Calculated properties

According to r2SCAN0, Ba6BiB3S12 (P21/c, no. 14) (lattice parameters and atomic positions from r2SCAN+rVV10) has a theoretical E_gap of 4.38 eV.
At the r2SCAN+rVV10 level, C16H17NO3S (P-1, no. 2) shows a n(C 2p) per atom summed over filled states of 2.8, a mean energy of the filled carbon 2p states measured from the valence band edge of -4.94 eV, a n(H 1s) per atom summed over filled states of 0.7, a mean energy of the filled hydrogen 1s states measured from the valence band edge of -5.58 eV, a n(O 2p) per atom summed over filled states of 4.5 and a mean energy of the filled oxygen 2p states measured from the valence band edge of -4.03 eV.